DFT results

Q: What does DFT-r2SCAN give for BeCP2 (I-42d, tetragonal)?
A: The unit-cell volume (32 atoms) is 616.7 Å³ and the volume per atom is 19.27 Å³.

Task: estimate the DFT-HSE06 result for Ba2Pd4AuP3 (P-4m2, tetragonal).
Answer: unit-cell volume 198.4 Å³, number of atoms in the cell 10 and volume per atom 19.84 Å³

Task: estimate the DFT-r2SCAN result for LuGeBi (Cmcm, orthorhombic).
Answer: unit-cell volume (Z = 4) 293.9 Å³

Task: estimate the DFT (LDA) result for Ti3Mo3Al2C4 (P-3m1).
Answer: unit-cell volume (Z = 1) 142.9 Å³

Q: What does DFT-PBEsol give for Ta2O5 (Pmmn, orthorhombic)?
A: The unit-cell volume (Z = 2) is 192.9 Å³.

Task: estimate the DFT-r2SCAN result for Sc5AsS5 (C2/m, monoclinic).
Answer: unit-cell volume (22 atoms) 433.4 Å³ and volume per atom 19.70 Å³

Q: What does r²SCAN+rVV10 give for Cs2SiN2 (C2/m, monoclinic)?
A: The unit-cell volume is 454.4 Å³ and the number of formula units Z is 4.

Task: estimate the PET-OMat-S+D3(BJ) (machine-learned potential) result for Ga2TeSe (Cm, monoclinic).
Answer: unit-cell volume 655.3 Å³, number of formula units Z 6 and volume per atom 27.30 Å³

Q: What does DFT-HSE06 give for FeN (F-43m, cubic)?
A: The unit-cell volume is 90.72 Å³ and the number of atoms in the cell is 8.

Task: estimate the DFT-HSE06 result for CoPtB2 (C2/m, monoclinic).
Answer: unit-cell volume 145.9 Å³, number of atoms in the cell 16 and volume per atom 9.122 Å³

Task: estimate the DFT-r2SCAN result for CsRuO4 (Pnma, orthorhombic).
Answer: unit-cell volume (24 atoms) 490.1 Å³

Task: estimate the r²SCAN+rVV10 result for Cu2HgSn2O4 (Cm, monoclinic).
Answer: unit-cell volume (Z = 16) 1937 Å³

Task: estimate the PBEsol+D3(BJ) result for BeCl2 (P-3m1, trigonal).
Answer: unit-cell volume (3 atoms) 49.02 Å³ and volume per atom 16.34 Å³

Task: estimate the rev-vdW-DF2 result for PtGe4 (P4/nbm, tetragonal).
Answer: unit-cell volume 189.8 Å³ and number of formula units Z 2

Q: What does optPBE-vdW give for Mg3Ni2PdGa3 (P-6, hexagonal) (remark: doubtful: it relaxed to a cell whose proportions differ from the given one's by over 8%)?
A: The unit-cell volume (9 atoms) is 142.2 Å³.

Task: estimate the DFT-HSE06 result for BaYAg2 (P4/mmm).
Answer: unit-cell volume (Z = 1) 116.0 Å³

Task: estimate the PW91 result for B1 ZrC.
Answer: unit-cell volume 103.9 Å³ and number of atoms in the cell 8

Q: What does DFT-r2SCAN give for La3Y2Pt3 (P63/mcm, hexagonal)?
A: The unit-cell volume is 422.1 Å³ and the number of formula units Z is 2.

Task: estimate the optPBE-vdW result for BaSmPt4 (F-43m, cubic).
Answer: unit-cell volume (24 atoms) 502.9 Å³

Q: What does DFT (LDA) give for zinc-blende CdTe (F-43m, cubic)?
A: The unit-cell volume (8 atoms) is 262.1 Å³.

Task: estimate the DFT-PBEsol result for BaNa6P (R-3m, rhombohedral).
Answer: unit-cell volume (hexagonal axes) 946.0 Å³, number of atoms in the cell 24 and volume per atom 39.42 Å³

Task: estimate the DFT-r2SCAN result for KNiGa4Ge2 (P4/mmm, tetragonal).
Answer: unit-cell volume 149.4 Å³ and number of atoms in the cell 8

Q: What does TPSS give for NbP (P63/mmc, hexagonal)?
A: The unit-cell volume is 64.04 Å³ and the number of atoms in the cell is 4.

Q: What does DFT-PBEsol give for CaZn2N2 (P-3m1, trigonal)?
A: The unit-cell volume is 60.29 Å³ and the number of atoms in the cell is 5.

Q: What does PET-MAD-S 1.6 (machine-learned potential) give for SrLaAgZn (Cm, monoclinic)?
A: The unit-cell volume is 934.2 Å³, the number of atoms in the cell is 32 and the volume per atom is 29.19 Å³.

Task: estimate the HSE03 result for PdNi2Al (P4/mmm, tetragonal).
Answer: unit-cell volume (4 atoms) 50.96 Å³ and volume per atom 12.74 Å³

Q: What does PET-OMAD-S (machine-learned potential) give for ordered Mg0.25Zn0.75S0.25Se0.75 (Pmm2, orthorhombic)?
A: The unit-cell volume is 179.1 Å³ and the number of atoms in the cell is 8.

Q: What does DFT-r2SCAN give for SbO(AsO4) (C2/c)?
A: The unit-cell volume is 375.8 Å³, the number of atoms in the cell is 28 and the volume per atom is 13.42 Å³.

Q: What does DFT-PBEsol give for NbCoB2 (Pnma)?
A: The unit-cell volume (16 atoms) is 149.9 Å³ and the volume per atom is 9.370 Å³.

Task: estimate the DFT-r2SCAN result for Li8Ga2As2S3 (P-3m1, trigonal).
Answer: unit-cell volume 254.5 Å³ and number of formula units Z 1

Task: estimate the DFT-PBE result for NbBGe2 (R3m, rhombohedral).
Answer: unit-cell volume (hexagonal axes) 186.8 Å³, number of formula units Z 3 and volume per atom 15.57 Å³

Q: What does DFT-r2SCAN give for Sr3Ca2Pt2 (C2/c, monoclinic)?
A: The unit-cell volume is 924.8 Å³ and the number of formula units Z is 4.